{"formula": "monoclinic As2MnRu", "sg": "P2_1/m", "xc": "r²SCAN", "shear modulus [GPa]": 65, "elastic modulus (E) [GPa]": 161}
{"formula": "monoclinic AlCdCuTe3", "sg": "Cm", "xc": "r²SCAN", "shear modulus [GPa]": 21, "elastic modulus (E) [GPa]": 56}
{"formula": "hexagonal AlInTi6", "sg": "P-6m2", "xc": "r²SCAN", "shear modulus [GPa]": 45.2, "elastic modulus (E) [GPa]": 119, "Poisson ratio (ν)": 0.32, "density [g/cm3]": 5.12, "bulk modulus of elasticity [GPa]": 109, "universal anisotropy": 0.82}
{"formula": "Ag2CdGeTeSe3", "sg": "P1", "xc": "r2SCAN+rVV10", "shear modulus [GPa]": 12, "elastic modulus (E) [GPa]": 32}
{"formula": "monoclinic C10H6AgNO2", "sg": "C2/c", "xc": "r2SCAN+rVV10", "shear modulus [GPa]": 7.4, "elastic modulus (E) [GPa]": 19.9, "Poisson ratio (ν)": 0.35, "density [g/cm3]": 2.33, "bulk modulus of elasticity [GPa]": 17.3, "universal anisotropy": 8.4}
{"formula": "cubic AlCo2Cr", "sg": "Fm-3m", "xc": "r²SCAN", "shear modulus [GPa]": 116, "elastic modulus (E) [GPa]": 295}
{"formula": "BaAu6In4", "sg": "P-6", "xc": "r²SCAN", "shear modulus [GPa]": 17.9, "elastic modulus (E) [GPa]": 49.8, "Poisson ratio (ν)": 0.39, "density [g/cm3]": 12, "bulk modulus of elasticity [GPa]": 75.5, "universal anisotropy": 0.26}
{"formula": "orthorhombic Ba4Cu6La2O13", "sg": "Fmmm", "xc": "r²SCAN", "shear modulus [GPa]": 49.6, "elastic modulus (E) [GPa]": 129, "Poisson ratio (ν)": 0.30, "density [g/cm3]": 6.43, "bulk modulus of elasticity [GPa]": 105, "universal anisotropy": 0.61}
{"formula": "Ta2Pd3S8", "sg": "Pbam", "xc": "r²SCAN", "shear modulus [GPa]": 21.0, "elastic modulus (E) [GPa]": 50.3, "Poisson ratio (ν)": 0.20, "density [g/cm3]": 5.74, "bulk modulus of elasticity [GPa]": 23.2, "universal anisotropy": 2.5}
{"formula": "tetragonal InMn3Pd12", "sg": "P4/mmm", "xc": "r²SCAN", "shear modulus [GPa]": 50.9, "elastic modulus (E) [GPa]": 138, "Poisson ratio (ν)": 0.36, "density [g/cm3]": 10.7, "bulk modulus of elasticity [GPa]": 161, "universal anisotropy": 1.4}
{"formula": "tetragonal CaIrSn5", "sg": "P4/mmm", "xc": "r²SCAN", "shear modulus [GPa]": 24.8, "elastic modulus (E) [GPa]": 66.6, "Poisson ratio (ν)": 0.34, "density [g/cm3]": 8.04, "bulk modulus of elasticity [GPa]": 69.9, "universal anisotropy": 0.15}
{"formula": "tetragonal Al3CoMn2", "sg": "P4/mmm", "xc": "r²SCAN", "shear modulus [GPa]": 94.8, "elastic modulus (E) [GPa]": 216, "Poisson ratio (ν)": 0.14, "density [g/cm3]": 5.32, "bulk modulus of elasticity [GPa]": 100, "universal anisotropy": 0.89}
{"formula": "tetragonal C9U4Zr5", "sg": "I4/mmm", "xc": "r²SCAN", "shear modulus [GPa]": 112, "elastic modulus (E) [GPa]": 285}
{"formula": "hexagonal Au2LaSn", "sg": "P6_3/mmc", "xc": "r²SCAN", "shear modulus [GPa]": 24.9, "elastic modulus (E) [GPa]": 68.1, "Poisson ratio (ν)": 0.37, "density [g/cm3]": 11.2, "bulk modulus of elasticity [GPa]": 83.3, "universal anisotropy": 0.36}
{"formula": "tetragonal As2FeLa2O2Ru", "sg": "P-4m2", "xc": "r²SCAN", "shear modulus [GPa]": 45.9, "elastic modulus (E) [GPa]": 119, "Poisson ratio (ν)": 0.29, "density [g/cm3]": 7.06, "bulk modulus of elasticity [GPa]": 93.2, "universal anisotropy": 0.33}
{"formula": "rhombohedral O3Y2", "sg": "R-3c", "xc": "r²SCAN", "shear modulus [GPa]": 67, "elastic modulus (E) [GPa]": 174, "expt.": "O3Y2 (Ia-3): shear modulus 65.9 GPa (ceramic, dynamic elastic sphere resonance), Young's modulus 171.91 GPa (ceramic, dynamic elastic sphere resonance)"}
{"formula": "SbAs", "sg": "P213", "xc": "r²SCAN", "shear modulus [GPa]": 10, "elastic modulus (E) [GPa]": 26}
{"formula": "orthorhombic BaMg7Zn5", "sg": "Imm2", "xc": "r²SCAN", "shear modulus [GPa]": 32.9, "elastic modulus (E) [GPa]": 79.9, "Poisson ratio (ν)": 0.21, "density [g/cm3]": 3.95, "bulk modulus of elasticity [GPa]": 46.6, "universal anisotropy": 0.21}
{"formula": "triclinic BLa3O3S3", "sg": "P-1", "xc": "r²SCAN", "shear modulus [GPa]": 39.8, "elastic modulus (E) [GPa]": 104, "Poisson ratio (ν)": 0.30, "density [g/cm3]": 4.94, "bulk modulus of elasticity [GPa]": 85.4, "universal anisotropy": 0.17}
{"formula": "hexagonal Zn", "sg": "P6_3/mmc", "xc": "r²SCAN", "shear modulus [GPa]": 40, "elastic modulus (E) [GPa]": 100, "expt.": "Zn (hcp, P63/mmc): shear modulus 36 GPa (commercial purity), Young's modulus 108 GPa"}
{"formula": "rhombohedral BiMgNi2O6", "sg": "R3", "xc": "r2SCAN+rVV10", "shear modulus [GPa]": 69, "elastic modulus (E) [GPa]": 182}
{"formula": "tetragonal C5GeSi4", "sg": "I-4", "xc": "r²SCAN", "shear modulus [GPa]": 194, "elastic modulus (E) [GPa]": 450}
{"formula": "TiW2Tc", "sg": "F-43m", "xc": "r²SCAN", "shear modulus [GPa]": 114, "elastic modulus (E) [GPa]": 301}
{"formula": "cubic Cu7O12Y", "sg": "Im-3", "xc": "r²SCAN", "shear modulus [GPa]": 98, "elastic modulus (E) [GPa]": 255}